crystal; space group; method; lowest optical phonon frequency at Γ (imaginary shown as negative) [cm-1]
Sr₂OsGa; R3m, rhombohedral; SevenNet-l3i5 (machine-learned potential); 55.14